{"compound": "Br6CsDyMn", "space_group": "P312, trigonal", "method": "r2SCAN+U+rVV10 shifted to the HSE06 gap", "refractive index in the long-wavelength limit": 1.74, "ion-clamped dielectric constant": 3.03, "589 nm refractive index": 1.78, "zero-frequency electronic birefringence Δn(0)": 0.010, "birefringence at 589 nm": 0.013, "Abbe value": 31}
{"compound": "Ba2BiCsO5", "space_group": "Immm, orthorhombic", "method": "r2SCAN shifted to the HSE06 gap", "refractive index in the long-wavelength limit": 2.00, "ion-clamped dielectric constant": 3.98, "589 nm refractive index": 2.07, "zero-frequency electronic birefringence Δn(0)": 0.067, "birefringence at 589 nm": 0.075, "Abbe value": 17}
{"compound": "CrF8Mn2Sr", "space_group": "Cmmm, orthorhombic", "method": "r2SCAN+U shifted to the HSE06 gap", "refractive index in the long-wavelength limit": 1.48, "ion-clamped dielectric constant": 2.18, "589 nm refractive index": 1.49, "zero-frequency electronic birefringence Δn(0)": 0.029, "birefringence at 589 nm": 0.030, "Abbe value": 65}
{"compound": "AsBa4OP", "space_group": "Cmcm, orthorhombic", "method": "r2SCAN+rVV10 shifted to the HSE06 gap", "refractive index in the long-wavelength limit": 2.72, "ion-clamped dielectric constant": 7.38, "589 nm refractive index": 3.12, "zero-frequency electronic birefringence Δn(0)": 0.078, "birefringence at 589 nm": 0.137, "photon energy hν at the 1 per micron onset of direct absorption [eV]": 1.29}
{"compound": "As25Ga27N2", "space_group": "P1, triclinic", "method": "r2SCAN shifted to the HSE06 gap", "refractive index in the long-wavelength limit": 3.32, "ion-clamped dielectric constant": 11.0, "589 nm refractive index": 3.73, "zero-frequency electronic birefringence Δn(0)": 0.022, "birefringence at 589 nm": 0.209, "photon energy hν at the 1 per micron onset of direct absorption [eV]": 0.98}
{"compound": "Eu3V2O8", "space_group": "C2", "method": "r2SCAN shifted to the HSE06 gap", "refractive index in the long-wavelength limit": 2.76, "ion-clamped dielectric constant": 7.62, "589 nm refractive index": 1.13, "zero-frequency electronic birefringence Δn(0)": 0.155, "birefringence at 589 nm": 0.156, "photon energy hν at the 1 per micron onset of direct absorption [eV]": 1.39}
{"compound": "Er2O7Ru2 pyrochlore", "method": "r2SCAN shifted to the HSE06 gap", "remark": "4f levels left out", "refractive index in the long-wavelength limit": 2.56, "ion-clamped dielectric constant": 6.57, "589 nm refractive index": 2.86, "photon energy hν at the 1 per micron onset of direct absorption [eV]": 1.86, "calculated energy difference ΔE (absorption onset minus band gap) [eV]": 0.29, "photon energy hν at the 10 per micron onset of direct absorption [eV]": 2.04}
{"compound": "InO(OH)", "space_group": "P213", "method": "r2SCAN shifted to the HSE06 gap", "refractive index in the long-wavelength limit": 1.94, "ion-clamped dielectric constant": 3.78, "589 nm refractive index": 1.99, "Abbe value": 27, "photon energy hν at the 1 per micron onset of direct absorption [eV]": 3.53, "calculated energy difference ΔE (absorption onset minus band gap) [eV]": 0.17}